Calculations on La4PdCu3 in Pmm2 with PBEsol yield a formation enthalpy of -0.28 eV/atom.